Simulation summary

[anisotropic Eliashberg theory in r2SCAN] Sc3H2S2 (space group R-3m), spin-orbit: if heavy: anisotropic Eliashberg T_c (r2SCAN, with any spin-orbit correction) = 0.9 K
[anisotropic Eliashberg theory in r2SCAN] Sc3Mg2Pd3 (space group P63/mcm): anisotropic Eliashberg T_c (r2SCAN, with any spin-orbit correction) = 2.5 K
[anisotropic Eliashberg theory in r2SCAN] trigonal Al₄Ge₂SiBS₄ (space group No. 156), spin-orbit: if heavy: anisotropic Eliashberg T_c (r2SCAN, with any spin-orbit correction) = 0.6 K
[anisotropic Eliashberg theory in r2SCAN] Y3NS (space group C2/m), spin-orbit: if heavy: anisotropic Eliashberg T_c (r2SCAN, with any spin-orbit correction) = 0.0 K
[anisotropic Eliashberg theory in r2SCAN] tetragonal YMg₂Si₂ (space group No. 123), spin-orbit: if heavy: anisotropic Eliashberg T_c (r2SCAN, with any spin-orbit correction) = 0.0 K
[anisotropic Eliashberg theory in r2SCAN] tetragonal Sc₂TiN₃ (space group No. 139): anisotropic Eliashberg T_c (r2SCAN, with any spin-orbit correction) = 10.6 K
[anisotropic Eliashberg theory in r2SCAN] tetragonal V₂MoSi (space group No. 131), spin-orbit: if heavy: anisotropic Eliashberg T_c (r2SCAN, with any spin-orbit correction) = 1.0 K
[anisotropic Eliashberg theory in r2SCAN] tetragonal CaNb₅In₄ (space group No. 123), spin-orbit: if heavy: anisotropic Eliashberg T_c (r2SCAN, with any spin-orbit correction) = 3.8 K